Q: What does HSE06 give for CsTlMgSnO4 (R3)?
A: The volume of the unit cell (hexagonal axes) is 459.1 Å³, the number of formula units Z is 3 and the volume per atom is 19.13 Å³.

Task: estimate the PBEsol result for Co2In3 (P-3m1).
Answer: volume of the unit cell 85.54 Å³ and number of formula units Z 1

Task: estimate the r²SCAN result for Ca2ZnO3 (Cmc21).
Answer: volume of the unit cell 351.8 Å³ and number of formula units Z 4

Task: estimate the MACE-MPA-0 (machine-learned potential) result for RbBr3 (rubidium tribromide) (R-3m).
Answer: volume of the unit cell (hexagonal axes, Z = 3) 639.5 Å³

Task: estimate the r²SCAN result for SrAl2SiO3N2 (P212121).
Answer: volume of the unit cell 457.2 Å³, number of formula units Z 4 and volume per atom 12.70 Å³

Task: estimate the r2SCAN+rVV10 result for Bi4TeS5 (Pmn21).
Answer: volume of the unit cell 534.0 Å³, number of formula units Z 2 and volume per atom 26.70 Å³

Task: estimate the r2SCAN+D3(BJ) result for Y6Cu2ZnAg3 (I4mm).
Answer: volume of the unit cell (24 atoms) 531.2 Å³

Q: What does HSEsol give for Li5InTe4 (I-4)?
A: The volume of the unit cell (20 atoms) is 528.6 Å³ and the volume per atom is 26.43 Å³.

Q: What does r²SCAN give for Sc5TaC4 (C2/m)?
A: The volume of the unit cell (Z = 2) is 297.0 Å³.

Q: What does PET-OMat-S (machine-learned potential) give for Mg2Zn5Hg3S6Se4 (C2)?
A: The volume of the unit cell is 959.9 Å³ and the number of formula units Z is 2.

Task: estimate the PET-OMat-S (machine-learned potential) result for TiSiC2 (P3m1).
Answer: volume of the unit cell 142.4 Å³, number of atoms in the cell 12 and volume per atom 11.86 Å³

Q: What does r²SCAN give for La4Ni2Cu (Cc)?
A: The volume of the unit cell (Z = 4) is 717.1 Å³.

Task: estimate the r²SCAN result for CsIr2As2 (I4/mmm).
Answer: volume of the unit cell 241.0 Å³, number of atoms in the cell 10 and volume per atom 24.10 Å³

Q: What does r²SCAN give for LaPtSi2 (Cmcm)?
A: The volume of the unit cell is 314.7 Å³, the number of formula units Z is 4 and the volume per atom is 19.67 Å³.

Task: estimate the r2SCAN+U result for CoMn2O5 (Cc).
Answer: volume of the unit cell 657.3 Å³ and number of atoms in the cell 64

Task: estimate the r²SCAN result for K2TiWO6 (Amm2).
Answer: volume of the unit cell 250.3 Å³ and number of atoms in the cell 20

Q: What does BEEF-vdW give for Ti3W2 (R-3m)?
A: The volume of the unit cell (hexagonal axes, Z = 3) is 247.4 Å³ and the volume per atom is 16.50 Å³.

Task: estimate the r²SCAN result for K3C6O2N8H (C2/c).
Answer: volume of the unit cell 2016 Å³ and number of atoms in the cell 160

Q: What does HSE06+D3 give for CdSn7(SCN)8F8 (Cm)?
A: The volume of the unit cell is 1508 Å³ and the number of formula units Z is 2.

Q: What does PBEsol give for NbVIr2 (P4/mmm)?
A: The volume of the unit cell is 58.12 Å³ and the number of formula units Z is 1.

Task: estimate the PBEsol result for cobalt blue (CoAl2O4) (remark: not the ground state).
Answer: volume of the unit cell 530.5 Å³ and number of atoms in the cell 56

Q: What does MACE-MPA-0 (machine-learned potential) give for Hg2Ge2Sb3P (C2)?
A: The volume of the unit cell is 478.8 Å³ and the number of formula units Z is 2.

Q: What does PBEsol give for NaLiSe2 (P63/mmc)?
A: The volume of the unit cell is 172.6 Å³ and the number of formula units Z is 2.

Q: What does TM give for In3GaAlSb5 (Cm) (remark: doubtful: the cell isn't fully relaxed)?
A: The volume of the unit cell (20 atoms) is 639.2 Å³.